Computed values

Task: estimate the r²SCAN+rVV10 result for Al₄CaO₁₆PbSi₄ (space group #147).
Answer: area-averaged γ of the equilibrium crystal shape (ECS) 0.87 J/m^2, area fraction of the dominant facet family in the Wulff shape 53 %, equilibrium morphology flatness 1.79, crystal elongation from the Wulff construction 1, particle sphericity from the Wulff construction 0.83 and formation energy of a 5-nanometer particle -2.994 eV per atom

Q: What does r²SCAN+rVV10 give for YDS (Y₂Si₂O₇) (space group #12)?
A: The area-averaged γ of the equilibrium crystal shape (ECS) is 1.09 J/m^2, the area fraction of the dominant facet family in the Wulff shape is 35 %, the equilibrium morphology flatness is 1.57, the crystal elongation from the Wulff construction is 1.12, the particle sphericity from the Wulff construction is 0.88 and the formation energy of a 5-nanometer particle is -3.366 eV per atom.

Task: estimate the r²SCAN+rVV10 result for Cs₃CuS₄SeW (space group #11).
Answer: area-averaged γ of the equilibrium crystal shape (ECS) 0.22 J/m^2, area fraction of the dominant facet family in the Wulff shape 37 %, equilibrium morphology flatness 1.14, crystal elongation from the Wulff construction 1.11 and formation energy of a 5-nanometer particle -0.997 eV per atom

Q: What does DFT-PBEsol give for VFe2B4 (space group Immm)?
A: The area-averaged γ of the equilibrium crystal shape (ECS) is 2.81 J/m^2, the equilibrium morphology flatness is 1.03, the crystal elongation from the Wulff construction is 1.01, the particle sphericity from the Wulff construction is 0.90 and the formation energy of a 5-nanometer particle is -0.431 eV per atom.

Q: What does DFT-r2SCAN give for CeCmO4 (space group P4/mmm)?
A: The area-averaged γ of the equilibrium crystal shape (ECS) is 0.85 J/m^2, the area fraction of the dominant facet family in the Wulff shape is 100 %, the equilibrium morphology flatness is 1, the crystal elongation from the Wulff construction is 1, the particle sphericity from the Wulff construction is 0.85 and the formation energy of a 5-nanometer particle is -3.264 eV per atom.